Computed values

Compound  Space group  Method  Net magnetic moment [μB/formula unit]
Hg8Cd7SbO16  C2/m  HSE06 hybrid DFT  0.00
alpha-Fe$_2$O$_3$  -  DFT (PBE)  10.0